Formula & Space group & System & Functional & Remark & Result \\
\hline
wurtzite gallium nitride & - & migration of the germanium interstitial, charge state +4 & r²SCAN & In r2SCAN a form with the displaced host atom further from the guest, or the host further rearranged, lies up to 0.5 eV below the lowest compact form & migration energy in the (0 0 1) plane 1.80 eV; upper-bound migration barrier for 3D percolation 1.95 eV \\
MgGa2 & P-62m, No. 189 & - & HSE & - & average DOS within approximately ±0.2 eV of the Fermi level 0.383 states/eV per atom \\
Sr2CuCrO3S & Pmmn, No. 59 & collinear uudd ordering & r²SCAN & - & net spin moment 0.00 μ_B/atom \\
Tl4GaBr5 & I4/mmm, No. 139 & - & r2SCAN+rVV10 & - & electron band mass 0.40 m0 \\
ordered Ge0.25Si0.75O2 & P3221, No. 154 & point defect H_i & r2SCAN with HSE06 band edges & - & zero-phonon line for hole capture in charge state -1 4.47 eV; lattice relaxation energy for hole capture by the -1 charge state 2.53 eV; PL band maximum ħω_max for radiative capture of a VBM hole in charge state -1 1.95 eV; spectral width of the emission at room temperature (h⁺ capture, initial q = -1) 1.01 eV \\
LaIrGa2Al4 & P4/mmm, No. 123 & - & r²SCAN & - & elastic tensor component C11 192 GPa; elastic tensor component C12 53.0 GPa; elastic tensor component C13 63.5 GPa; elastic tensor component C33 173 GPa; elastic tensor component C44 67.9 GPa; elastic tensor component C66 57.7 GPa \\
InLu5N6 & C2/m, No. 12 & - & SevenNet-l3i5 (machine-learned potential) & - & ΔE_f -1.56 eV/atom \\
CaLaSe2 & P4/mmm, No. 123 & - & r²SCAN & - & calculated E_gap 0.00 eV \\
Pt3Ge & Pm-3m, No. 221 & at the lattice parameters of Ni3Ge & GGA-PBEsol & - & lowest optical phonon frequency at Γ (imaginary shown as negative) 179.4 cm⁻¹ \\
TiB2O5 & P21/c, No. 14 & - & r²SCAN & - & atomic volume 7.9 A^3/atom \\
Ta2WN3 & Cm, No. 8 & - & HSE & - & ΔE_f -0.87 eV/atom \\
ordered Ti3In0.25Ga0.75 & Pmmm, No. 47 & - & r²SCAN & - & electric field gradient V_zz at In -1.70 ×10²¹ V/m²; asymmetry parameter of the electric field gradient at In 0.93; size of the In NMR quadrupolar coupling C_Q 31.7 MHz; highest zero-field quadrupole resonance frequency of the In nuclei 4.90 MHz \\
NbOI2 & C2 & - & r2SCAN and r2SCAN+rVV10 & - & largest ω_LO among the polar modes 742 cm⁻¹ \\
LaCoNi4 & P6/mmm, No. 191 & - & r²SCAN & - & calculated E_gap 0.00 eV \\
Cd4Te2SeS & I-42m & electrons & HSE06+SOC & - & thermoelectric power at 600 K and a carrier density of 1e+18 cm⁻³ -315 μV K⁻¹; thermoelectric power at 600 K and a carrier density of 1e+19 cm⁻³ -140 μV K⁻¹; thermoelectric power at 600 K and a carrier density of 1e+20 cm⁻³ -45 μV K⁻¹ \\
V3Mo3Ru & P21/m, No. 11 & - & r²SCAN & - & bare intraband plasma frequency ħω_p 5.07 eV; minimum unscreened plasma energy over polarizations 4.87 eV; lowest plasmon frequency 10.95 eV; −Re(ε)/Im(ε) at a wavelength of 633 nm 0.07; solar absorptance α_s (opaque) 34 %; light transmittance τ_v of a 10 nm layer 13 % \\
MoS2/BiTeCl heterobilayer & - & - & HSE06 with r2SCAN's spin-orbit shift & - & calculated band gap of BiTeCl 1.54 eV; calculated band gap of MoS2 2.07 eV \\
Mn6FeGaO2 & Fm-3m, No. 225 & - & MS-B86bl & - & ΔE_f -0.34 eV/atom \\
SrAl2H8 & C2/m, No. 12 & - & r²SCAN & - & electric field gradient V_zz at Sr -4.42 ×10²¹ V/m²; asymmetry parameter of the electric field gradient at Sr 0.82; size of the Sr NMR quadrupolar coupling C_Q 32.6 MHz; highest zero-field quadrupole resonance frequency of the Sr nuclei 5.13 MHz; electric field gradient V_zz at Al 0.68 ×10²¹ V/m²; asymmetry parameter of the electric field gradient at Al 0.35 \\
MnPuO4 & Cmmm, No. 65 & - & r2SCAN+U & - & magnetisation μ_0M 1.10 T; spin polarization at the Fermi level 100 % \\
BAs(001) contacted by Cr3Si & - & - & r2SCAN with HSE06 band edges & this method failed a lab check: a barrier's change between two contacts on one III–V crystal; this method failed a lab check: a barrier's change between two nitrides or other such compounds on Si or Ge & Schottky barrier to the conduction band 1.19 eV; Schottky barrier to the valence band 0.57 eV \\
MnCuAuZn & F-43m, No. 216 & - & r²SCAN & - & average atomic basin volume of manganese from Bader analysis 11.3 Å3; average atomic basin volume of copper from Bader analysis 13.6 Å3; average atomic basin volume of gold from Bader analysis 21.0 Å3; average atomic basin volume of zinc from Bader analysis 12.2 Å3 \\
HgCdTe2 & Pmn21 & In on Cd's site, in the growth that favours it most & r2SCAN+rVV10 with HSE06 band edges & - & formation energy (E_F = E_g/2) -0.07 eV \\
a-O0.6Y0.4 & - & point defect C_i & HSE & this method missed its lab check; a learned potential made the glass & site-to-site standard deviation of the vertical transition level (-1 → 0) relative to the valence band maximum 0.13 eV; site-to-site standard deviation of the vertical transition level (-1 → -2) relative to the valence band maximum 0.30 eV; site-to-site standard deviation of the vertical transition level (-2 → -1) relative to the valence band maximum 0.19 eV; site-to-site standard deviation of the vertical transition level (-3 → -2) relative to the valence band maximum 0.31 eV; site-to-site standard deviation of the vertical transition level (-3 → -4) relative to the valence band maximum 0.43 eV; site-to-site standard deviation of the vertical transition level (-4 → -3) relative to the valence band maximum 0.33 eV \\